First-principles data

## BaIrIn2 in Cmcm
PBEsol + spin-orbit coupling results
⟨v_F²⟩^(1/2): 0.45 ×10⁶ m/s
electron–phonon coupling-weighted log-average phonon energy ħω_log: 8.8 meV
root-mean-square phonon energy ħω_2 weighted by electron–phonon coupling: 11 meV
product λ⟨ω²⟩ of electron-phonon coupling strength and mean-square phonon energy: 49 meV²
phonon energy at which the cumulative electron-phonon coupling λ(ω) reaches half its total: 8.9 meV
phonon cutoff energy: 20 meV

## NbTe3 in Cmcm, no. 63
DFT-r2SCAN results
⟨v_F²⟩^(1/2): 0.48 ×10⁶ m/s
electron–phonon coupling-weighted log-average phonon energy ħω_log: 11 meV
root-mean-square phonon energy ħω_2 weighted by electron–phonon coupling: 14 meV
product λ⟨ω²⟩ of electron-phonon coupling strength and mean-square phonon energy: 100 meV²
phonon energy at which the cumulative electron-phonon coupling λ(ω) reaches half its total: 11 meV
phonon cutoff energy: 28 meV

## Ba2Mg17 in R-3m, no. 166
DFT-r2SCAN results
⟨v_F²⟩^(1/2): 0.44 ×10⁶ m/s
electron–phonon coupling-weighted log-average phonon energy ħω_log: 17 meV
root-mean-square phonon energy ħω_2 weighted by electron–phonon coupling: 20 meV
product λ⟨ω²⟩ of electron-phonon coupling strength and mean-square phonon energy: 140 meV²
phonon energy at which the cumulative electron-phonon coupling λ(ω) reaches half its total: 19 meV
phonon cutoff energy: 37 meV